DFT results

Q: What does r²SCAN give for WTaSi4 [C2/m]?
A: The C11 is 511 GPa, the C12 is 112 GPa, the C13 is 76.9 GPa, the C22 is 340 GPa, the C23 is 148 GPa and the C33 is 391 GPa.

Q: What does r2SCAN+U+rVV10 give for caesium chromium tribromide [C2/c]?
A: The C46 is 0.6 GPa.